DFT results

DFT-r2SCAN gives Sc2Ni3GeSi4 [Ibam] a unit cell volume of 566.4 Å³ and a number of formula units Z of 4.
PET-OMAD-S (machine-learned potential) gives PbSnSTe [R3m, no. 160] a unit cell volume (hexagonal axes, 12 atoms) of 339.6 Å³.